Computed values

Rh₅Ir [Cmmm]
functional: DFT-r2SCAN
reflectivity for light of wavelength 450 nm: 77 %
reflectivity for light of wavelength 550 nm: 82 %
reflectivity for light of wavelength 633 nm: 82 %
reflectivity for light of wavelength 650 nm: 82 %

MnP-type PtGe [Pnma]
functional: PBEsol + spin-orbit coupling
electrical resistivity at 300 K: 27.0 μΩ·cm

MnCo₂AlGe₂ [P3̄m1]
functional: DFT-r2SCAN
B_0: 101 GPa

D03 Fe₃Si, Pt atom occupying a Fe lattice site (next to 4 Fe and 4 Si), 1 in every 24 substituted
functional: DFT-PBEsol
lattice parameter along the a axis: 5.564 Å
mean dopant–neighbour distance over the 8 closest atoms: 2.499 Å
change in cell volume per atom: 1.958 %

SrCu₂OSe [Cmcm]
functional: DFT-r2SCAN
ε_2 at 0.5 eV excluding the intraband (Drude) term: 3.7
ε_2 at 0.75 eV excluding the intraband (Drude) term: 3.6
ε_2 at 1 eV excluding the intraband (Drude) term: 3.7
ε_2 at 1.25 eV excluding the intraband (Drude) term: 3.3
ε_2 at 1.5 eV excluding the intraband (Drude) term: 2.9
ε_2 at 2 eV excluding the intraband (Drude) term: 4.2

Cd₃GeBr₈ [R3̄m]
functional: r²SCAN+rVV10 shifted to the HSE06 gap
refractive index extrapolated to infinite wavelength: 2.10
electronic contribution to the dielectric constant: 4.42
refractive index n (λ = 589 nm): 2.18
Δn (long-wavelength limit): 0.047
optical anisotropy Δn (589 nm): 0.053
V-number: 19

melt-quenched amorphous Ga₀.₄₃Sn₀.₄Zn₀.₁₇O₁.₆₁
functional: r²SCAN+rVV10
remark: a learned potential made the glass
c_v (harmonic, 500 K): 0.508 J g⁻¹ K⁻¹
c_v (harmonic, 600 K): 0.525 J g⁻¹ K⁻¹

Zr6CoSi2 [P-62m]
functional: DFT-r2SCAN
Zr-4d N(E_F) per eV per Zr atom: 1.25
Co-3d N(E_F) per eV per Co atom: 1.00
Si-3p N(E_F) per eV per Si atom: 0.28